Calculated properties

triclinic C$_{13}$H$_{16}$I$_2$N$_4$O [P-1, triclinic] by r²SCAN+rVV10 -> first-neighbor distance r(H–N) 1.02 Å, first-neighbor distance r(C–H) 1.07 Å, first-neighbor distance r(C–O) 1.22 Å, first-neighbor distance r(C–N) 1.34 Å, first-neighbor distance r(H–I) 2.47 Å
hexagonal Y$_3$Mg$_3$IrCuAu [P-6, hexagonal] by r²SCAN -> first-neighbor distance r(Mg–Cu) 2.69 Å, first-neighbor distance r(Mg–Au) 2.90 Å, first-neighbor distance r(Mg–Ir) 2.91 Å, first-neighbor distance r(Y–Ir) 2.91 Å